Simulation summary

Compound & Space group & Functional & Formation energy [eV per atom] \\
\hline
In2CS & P-4m2 & RPA@r2SCAN & 0.01 \\
rhombohedral V$_{5}$B$_{12}$ & R$\bar{3}$m & r2SCAN & -0.69 \\